formula  symmetry  functional  result  observed
BaO₂Zn  Pnma  r2SCAN meta-GGA  ρ 6.15 g/cm3; cohesive energy per atom 4.50 eV/atom  -
KO₂Yb  P6₃/mmc  DFT-LDA  ρ 6.99 g/cm3; density of states at the Fermi energy 1.46 per eV per atom  KO2Yb (α-NaFeO2 type, R-3m): density = 6.54 g/cm³ (powder, directly measured, not X-ray density)
F₆MoNa  C2/m  r2SCAN+U  ρ 2.91 g/cm3; formation energy with respect to competing phases -29 meV/atom  -
Rb2CoF5  P4/mmm  r2SCAN+U  ρ 3.61 g/cm3; formation energy with respect to competing phases -13 meV/atom  -
Br₅TeThY  Pm  rev-vdW-DF2  ρ 5.84 g/cm3; formation energy with respect to competing phases 55 meV/atom  -
EuPb  P4/mmm  r2SCAN+rVV10  ρ 9.80 g/cm3; cohesive energy per atom 3.48 eV/atom; density of states at the Fermi energy 0.43 per eV per atom  -
InTa₅Ti₂  P4/mmm  DFT (PBEsol)  ρ 13.07 g/cm3; density of states at the Fermi energy 1.12 per eV per atom  -
NiO  Fm3̄m  r2SCAN+rVV10  ρ 6.94 g/cm3; formation energy with respect to competing phases -102 meV/atom; cohesive energy per atom 5.09 eV/atom  density = 6.809 g/cm³ (bunsenite, X-ray density), cohesive energy = 219 kcal/mol
Bi₃Mn₂  Ibam  r2SCAN meta-GGA  ρ 9.34 g/cm3; cohesive energy per atom 2.52 eV/atom; density of states at the Fermi energy 0.553 per eV per atom  -
AlOY  P4/nmm  DFT (PBE)  ρ 3.71 g/cm3; formation energy with respect to competing phases 182 meV/atom; cohesive energy per atom 5.58 eV/atom; density of states at the Fermi energy 0.38 per eV per atom  -
Cu₂Na₂O₆Te  C2/m  DFT (PBE)  ρ 4.61 g/cm3; formation energy with respect to competing phases 14 meV/atom; cohesive energy per atom 3.84 eV/atom  -
Rb2V3O6F5  Amm2  r2SCAN meta-GGA  ρ 3.69 g/cm3; cohesive energy per atom 5.08 eV/atom  -
IrBe2  P63/mmc  DFT (PBE)  ρ 11.80 g/cm3; cohesive energy per atom 5.32 eV/atom; density of states at the Fermi energy 0.68 per eV per atom  -
GdRu₄Si₃Ta  P4/nmm  r2SCAN meta-GGA  ρ 9.77 g/cm3; cohesive energy per atom 6.50 eV/atom; density of states at the Fermi energy 0.20 per eV per atom  -
LiYC  P4/nmm  HSE06 hybrid DFT  ρ 4.40 g/cm3  -
Ir₇Mg  Fm3̄m  r2SCAN meta-GGA  ρ 19.95 g/cm3; formation energy with respect to competing phases -15 meV/atom; cohesive energy per atom 6.60 eV/atom; density of states at the Fermi energy 0.73 per eV per atom  -